{"compound": "ScZr₃P₂", "space_group": "I4mm, #107", "method": "PET-OMAD-S (machine-learned potential)", "K_0 [GPa]": 125}
{"compound": "LuCu₆Ta₇O₂₂", "space_group": "C2, #5", "method": "r²SCAN+U", "K_0 [GPa]": 178}
{"compound": "ZrNbBi", "space_group": "Fmmm, #69", "method": "r2SCAN meta-GGA", "K_0 [GPa]": 111}
{"compound": "Cs₄Hg₂Br₃", "space_group": "P4/mmm, #123", "method": "r²SCAN+rVV10", "K_0 [GPa]": 17}
{"compound": "VSb₃Se₈", "space_group": "R3̄m, #166", "method": "r²SCAN+rVV10", "K_0 [GPa]": 34}
{"compound": "Mg₆AgZn₂", "space_group": "P3̄m1, #164", "method": "r2SCAN meta-GGA", "K_0 [GPa]": 52}
{"compound": "Ca₂CoHfO₆", "space_group": "P2₁/c, #14", "method": "r²SCAN+U", "K_0 [GPa]": 182}
{"compound": "NaFePO₄", "space_group": "Pnma, #62", "method": "r²SCAN+U", "K_0 [GPa]": 95}
{"compound": "AlBrF4", "space_group": "P21/c", "method": "r2SCAN meta-GGA", "K_0 [GPa]": 38}
{"compound": "CdFe₁₆Ge₇O₃₂", "space_group": "P4̄3m, #215", "method": "r²SCAN+U", "K_0 [GPa]": 180}
{"compound": "Sr4NiO6", "space_group": "R-3c", "method": "r2SCAN meta-GGA", "K_0 [GPa]": 102}
{"compound": "CuIn₂Al₂F₁₅", "space_group": "P1̄, #2", "method": "r²SCAN+rVV10", "K_0 [GPa]": 44}